Simulation summary

Within LDA, La2NiZn (R3m) is found to have a unit cell volume (hexagonal axes, 12 atoms) of 287.0 Å³ and a volume per atom of 23.92 Å³.